According to hybrid DFT (HSE06), a vacant zirconium site (VZr) in ZrSnS3 (space group Pnma) has a transition level (-2/-4) above Ev of 1.06 eV and a transition level (-2/-4) below Ec of 0.47 eV.
At the r²SCAN+rVV10 with HSE06 band edges level, a vacant tellurium site (VTe) in AgCd2AlTe4 (space group I-42m) shows a transition level (+2/0) above Ev of 0.53 eV, a transition level (+2/0) below Ec of 1.29 eV, a transition level (0/-2) above Ev of 1.38 eV and a transition level (0/-2) below Ec of 0.44 eV.
At the hybrid DFT (HSE06) level, Y vacancy in Y3AlO6 (space group Cmc21) (site 8b at 0.19 0.39 0.04) shows a double donor level (+2/+1) above Ev of 0.04 eV, a double donor level (+2/+1) below Ec of 6.04 eV, a donor level (+1/0) above Ev of 1.25 eV, a donor level (+1/0) below Ec of 4.82 eV, an acceptor level (0/-1) above Ev of 1.51 eV and an acceptor level (0/-1) below Ec of 4.56 eV.
At the r²SCAN+rVV10 with HSE06 band edges level, a copper-for-magnesium substitution (CuMg) in Rb2Mg5As4 (space group Cmcm) (site 8g at 0.14 0.37 0.25) (remark: further charges may be stable) shows an acceptor level (0/-1) above Ev of 0.77 eV and an acceptor level (0/-1) below Ec of 1.33 eV.
According to hybrid DFT (HSE06), a tin-for-bismuth substitution (Sn_Bi) in Ca2BiVO6 (space group Cmc21) has a donor level (+1/0) above Ev of 2.20 eV, a donor level (+1/0) below Ec of 2.01 eV, an acceptor level (0/-1) above Ev of 2.28 eV and an acceptor level (0/-1) below Ec of 1.93 eV.
According to DFT (r2SCAN), a nitrogen-for-oxygen substitution complexed with a tantalum-for-hafnium substitution (NO–TaHf) in monoclinic hafnium oxide (space group P21/c) has a transition level (+3/0) above Ev of 0.63 eV, an acceptor level (0/-1) above Ev of 4.30 eV and a double acceptor level (-1/-2) above Ev of 4.62 eV.
At the r²SCAN+rVV10 with HSE06 band edges level, F on Te's site in Ga2Te5 (space group Cmc21) (site 4a at 0 0.14 0.57) shows a transition level (+1/-1) above Ev of 0.73 eV and a transition level (+1/-1) below Ec of 0.51 eV.
At the hybrid DFT (HSE06) level, C on O's site next to interstitial Ga in β-Ga2O3 (space group C2/m) shows a transition level (+3/+1) above Ev of 1.96 eV and a transition level (+3/+1) below Ec of 2.23 eV.
At the hybrid DFT (HSE06) level, a chromium-for-zirconium substitution (Cr_Zr) in CaZrV2O8 (space group I-4m2) shows an acceptor level (0/-1) above Ev of 1.33 eV, an acceptor level (0/-1) below Ec of 2.65 eV, a double acceptor level (-1/-2) above Ev of 3.50 eV and a double acceptor level (-1/-2) below Ec of 0.48 eV.
According to r²SCAN with HSE06 band edges, Ga vacancy in AgCuGa2Se4 (space group I-4) (site 2d at 0 0.5 0.75) (remark: further charges may be stable) has a double acceptor level (-1/-2) above Ev of 0.37 eV, a double acceptor level (-1/-2) below Ec of 0.94 eV, a triple acceptor level (-2/-3) above Ev of 1.24 eV and a triple acceptor level (-2/-3) below Ec of 0.06 eV.
According to r²SCAN with HSE06 band edges, a niobium-for-zirconium substitution (NbZr) in Zr2N2Se (space group P63/mmc) (remark: further charges may be stable) has a donor level (+1/0) above Ev of 1.14 eV and a donor level (+1/0) below Ec of 0.01 eV.
According to r²SCAN+rVV10 with HSE06 band edges, a lithium-for-cadmium substitution (LiCd) in Cd2ZnTe3 (space group Cc) (site 4a at 0 0.08 0) has an acceptor level (0/-1) above Ev of 0.05 eV and an acceptor level (0/-1) below Ec of 1.71 eV.
According to r²SCAN with HSE06 band edges, an iron-for-zirconium substitution (FeZr) in tetragonal strontium zirconate (space group I4/mcm) (remark: further charges may be stable; The perfect crystal gains by a distortion that a defect or a carrier set off in another calculation, so it is probably unstable at 0 K, and these numbers are for the undistorted form) has a double acceptor level (-1/-2) above Ev of 4.00 eV and a double acceptor level (-1/-2) below Ec of 1.22 eV.
At the hybrid DFT (HSE06) level, interstitial H in ScInTe3 (space group Cmc21) shows a transition level (+1/-1) above Ev of 0.95 eV and a transition level (+1/-1) below Ec of 0.21 eV.
At the hybrid DFT (HSE06) level, Sb on Ge's site in Sr7GeN6 (space group Pbcn) shows a donor level (+1/0) above Ev of 2.14 eV and a donor level (+1/0) below Ec of 0.01 eV.
According to DD-RSH-CAM, a magnesium-for-aluminum substitution (MgAl) in alumina (space group Pna21) (site 4a at 0.18 0.66 0.01) (remark: further charges may be stable) has an acceptor level (0/-1) above Ev of 2.70 eV and an acceptor level (0/-1) below Ec of 6.37 eV. Experimentally, Al2O3 (phase not stated) has a defect level above the valence band of 0.7 eV (for Mg, acceptor, Al site, hole emission energy, thermal annealing kinetics).